Computed values

* δ-AuSn, dilute-limit Fe incorporation: r2SCAN meta-GGA (remark: it replaces Au; with a chemical potential of -0.21 eV for the replaced atom) heat of solution ΔH_sol from the pure element 0.57 eV
* stannite Cu2HgSe4Sn (I-42m), dilute-limit Y incorporation: r2SCAN meta-GGA (remark: it replaces Sn; with a chemical potential of -0.57 eV for the replaced atom) heat of solution ΔH_sol from the pure element -3.48 eV
* α-hafnium, dilute-limit Sc incorporation: r2SCAN meta-GGA (remark: it replaces Hf) heat of solution ΔH_sol from the pure element -0.05 eV, ΔH_soln (at solute saturation) 0.01 eV, volume change ΔV 0.8 Å³ per solute atom
* Cu3Sn (P6_3/mmc), dilute-limit Ge incorporation: r2SCAN meta-GGA (remark: it replaces Sn; with a chemical potential of 0.0 eV for the replaced atom) heat of solution ΔH_sol from the pure element 0.13 eV